* Tl2Cu2US4 in C2/m, no. 12: r2SCAN meta-GGA distance to the convex hull 0.0 meV/atom, atomization energy per atom 4.17 eV atom⁻¹, density ρ 7.30 g/cc, spin-orbit-corrected formation energy per atom -0.885 eV atom⁻¹
* Ti3O3N2 in Cmcm, (100) surface, ending in Ti3O3N2 over Ti3O3N2: r2SCAN meta-GGA calculated band gap at the surface 1.86 eV
* K3Mn2USe6 in C2/m: r2SCAN+rVV10 opposite-spin valence band edge below the VBM 1.05 eV, fully spin-polarised energy range at the bottom of the conduction band 0.62 eV
* MgIn2 in C2/m, no. 12: r2SCAN meta-GGA ρλ product along the least favorable axis 11.1 ×10⁻¹⁶ Ω m²
* MgFeIr2 in Fm-3m: PBEsol+SOC N(E) within ~0.2 eV of EF 0.535 states/eV per atom, highest spin magnetic moment among all atomic sites 3.051 μ_B, maximum magnitude of the site-projected orbital moment 0.115 μ_B
* Cu2Al2SeS3 in C2, no. 5, Cr replacing Cu, in the growth that favours it most: r2SCAN with HSE06 band edges formation energy at the VBM for charge state +2 0.69 eV, formation energy at the VBM for charge state +1 0.04 eV, formation energy at the VBM for charge state 0 1.12 eV, formation energy at the VBM for charge state -1 3.88 eV, formation energy at the VBM for charge state -2 7.39 eV
* monoclinic aluminum orthoniobate, Al self-interstitial, in the growth that favours it most: r2SCAN with HSE06 band edges formation energy (EF = Eg/2) 0.28 eV
* Zr4SiSb7 in Pm, no. 6: r2SCAN meta-GGA DOS at EF 0.25 per eV per atom